Rb2Zn2AsP in P-6m2, no. 187, arsenic antisite on the zinc site, 1c position, (x, y, z) = (1/3, 2/3, 0)
functional: r2SCAN+rVV10 with HSE06 band edges
remark: further charges may be stable
zero-phonon line (ZPL) for electron capture at q = +1: 0.76 eV
Franck–Condon relaxation energy on electron trapping by the +1 charge state: 0.47 eV
mean phonon energy ħω for electron capture at q = +1: 21 meV
lower bound on the HR factor for electron capture at charge +1: 22.0
classical barrier for electron capture by multiphonon emission at a center of charge +1: 0.04 eV

Cs2GeF4 in P21/m
functional: r²SCAN
⟨V_Bader⟩(Cs): 37.6 Å3
⟨V_Bader⟩(Ge): 25.4 Å3
⟨V_Bader⟩(F): 18.0 Å3

Tl2RuBr6 in C2/m, no. 12
functional: r2SCAN+rVV10
energy above the convex hull: 0.0 meV atom⁻¹
cohesive energy per atom: 2.93 eV/atom
density: 6.27 g cm⁻³
DFT+SOC formation energy: -0.638 eV/atom

calcium iodide in P-3m1, no. 164
functional: r2SCAN+rVV10
exfoliation energy per unit area: 10.4 meV/Å²
exfoliation energy: 60 meV atom⁻¹
IE (monolayer): 7.02 eV

Ba(OH)2·H2O in Pmc21, holes
functional: r2SCAN + SOC
300 K Seebeck coefficient when doped to 1e+18 carriers per cubic centimeter: 740 μV K⁻¹
300 K Seebeck coefficient when doped to 1e+19 carriers per cubic centimeter: 542 μV K⁻¹
300 K Seebeck coefficient when doped to 1e+20 carriers per cubic centimeter: 347 μV K⁻¹
300 K Seebeck coefficient when doped to 1e+21 carriers per cubic centimeter: 178 μV K⁻¹

C10H6Cd2O10 in C2/c, no. 15
functional: r2SCAN+rVV10
B/G: 2.05
longitudinal wave velocity: 4.61 km s⁻¹
shear sound velocity: 2.51 km s⁻¹
average acoustic velocity: 2.80 km s⁻¹
Debye characteristic temperature: 387 K
minimal lattice thermal conductivity (k_min): 1.2 W/m-K

MnCo2PdNi4 in P-4m2, no. 115
functional: GGA-PBEsol
electronic density of states near the Fermi level (within about 0.2 eV): 1.405 states/eV per atom
spin polarisation of the electronic states near the Fermi level: -40.73 %
maximum site-projected spin moment: 2.965 μB
magnetocrystalline anisotropy energy (positive for an easy axis): -0.013 meV atom⁻¹
magnetocrystalline anisotropy energy per unit volume (positive values favor an easy axis): -0.182 MJ/m³
local orbital moment on the most magnetic species: 0.006 μB

AgSn2Se3 in Immm, no. 71, (001) biaxial strain, ε∥ = +2%, ε⊥ = 0
functional: TPSS
electronic density of states near the Fermi level (within about 0.2 eV): 0.377 states/eV per atom

barium selenate in Pnma, no. 62, electrons in the conduction band
functional: HSE06 + SOC
900 K Seebeck coefficient when doped to 1e+18 carriers per cubic centimeter: -554 μV K⁻¹
900 K Seebeck coefficient when doped to 1e+19 carriers per cubic centimeter: -357 μV K⁻¹
900 K Seebeck coefficient when doped to 1e+20 carriers per cubic centimeter: -173 μV K⁻¹

Tl3NpBr7 in Cm, no. 8
functional: HSE06
calculated direct gap Eg^dir: 2.01 eV

RbYbBr3 in Pnma
functional: r2SCAN+rVV10
mean Bader effective charge QB of Rb: 0.85 e
mean Bader effective charge QB of Yb: 1.54 e
mean Bader effective charge QB of Br: -0.80 e

In2SiSeS2 in P-1
functional: r2SCAN+rVV10
electron effective mass along a direction 18° from [10−1]: 0.28 m0
electron effective mass m* along a direction tilted 9° from the reciprocal axis b*: 0.63 m0
electron effective mass along a direction 10° from [101]: 0.77 m0

Sr2Pd21As6 in Fm-3m
functional: r²SCAN
Im ε_inter at ħω = 0.5 eV: 64
Im ε_inter at ħω = 0.75 eV: 38
Im ε_inter at ħω = 1 eV: 27
Im ε_inter at ħω = 1.25 eV: 32
Im ε_inter at ħω = 1.5 eV: 31
Im ε_inter at ħω = 2 eV: 17

Rh3Cu3S8 in R-3m, no. 166, neutral sulfur monovacancy (next to 2 Cu and 2 Rh), supercell of 28 atoms
functional: optB88-vdW
electronic density of states near the Fermi level (within about 0.4 eV): 0.558 states/eV per atom

CaMo2O7 in P21, no. 4
functional: r²SCAN
powder SHG coefficient: 0.26 pm/V
d_max for E(2ω) ∥ E(ω): 0.46 pm/V
Miller's delta: 0.046 pm/V

ZrNiGe in Pnma
functional: r2SCAN + SOC
remark: The undoped crystal's own electrons and holes change the coefficient by 10 μV/K or more up to 10²¹ per cm³ at 300 K, up to 10²¹ at 600 K and up to 10²¹ at 900 K, and the second set's often at heavier doping and lower temperature too. Those values, of which some even have their sign reversed, hang on the overlap, and on giving electrons and holes the same relaxation time. HSE06 gives these bands no gap
undoped Seebeck coefficient at 300 K: -42 μV K⁻¹
undoped Seebeck coefficient at 600 K: -53 μV K⁻¹
undoped Seebeck coefficient at 900 K: -57 μV K⁻¹

Ti in P6/mmm, at 600 K
functional: r²SCAN
median mean free path of heat-carrying phonons: 12 nm
median speed of heat-carrying phonons: 3.3 km s⁻¹
median relaxation time of heat-carrying phonons: 3.7 ps

Cu5Zn in P-62m, no. 189
functional: r²SCAN
11 component of the elastic stiffness tensor in Voigt notation: 235 GPa
12 component of the elastic stiffness tensor in Voigt notation: 133 GPa
13 component of the elastic stiffness tensor in Voigt notation: 93.1 GPa
33 component of the elastic stiffness tensor in Voigt notation: 275 GPa
44 component of the elastic stiffness tensor in Voigt notation: 40.9 GPa

BaBi2O6 in Fddd, no. 70
functional: r2SCAN + SOC
Seebeck coefficient along a at zero doping and T = 900 K: -860 μV K⁻¹
thermopower S (undoped, b direction, 900 K): -812 μV K⁻¹
intrinsic Seebeck coefficient along the c axis at 900 K: -832 μV K⁻¹

ThCo2Sn2 in P4/nmm, no. 129
functional: r²SCAN
compression modulus: 104 GPa

Nb4ZnC2As in P-6m2, no. 187
functional: r²SCAN
reflectivity at 450 nm: 48 %
reflectivity at 550 nm: 49 %
reflectivity at 633 nm: 53 %
reflectivity at 650 nm: 54 %

C10H15LiO2S in P-1
functional: r2SCAN+rVV10
44 component of the elastic stiffness tensor in Voigt notation: 6.3 GPa
55 component of the elastic stiffness tensor in Voigt notation: 8.5 GPa
66 component of the elastic stiffness tensor in Voigt notation: 4.2 GPa
14 component of the elastic stiffness tensor in Voigt notation: 0.2 GPa
15 component of the elastic stiffness tensor in Voigt notation: 7.5 GPa
16 component of the elastic stiffness tensor in Voigt notation: -0.1 GPa

Mn5Co in Cmmm, no. 65
functional: r²SCAN
E_form: -0.1 eV/atom

LiScS2 in R-3m, no. 166, p-type transport
functional: r2SCAN + SOC
highest power factor normalised by the relaxation time at 300 K: 17 ×10¹⁰ W/(m K² s)
highest power factor normalised by the relaxation time at 600 K: 45 ×10¹⁰ W/(m K² s)
highest power factor normalised by the relaxation time at 900 K: 71 ×10¹⁰ W/(m K² s)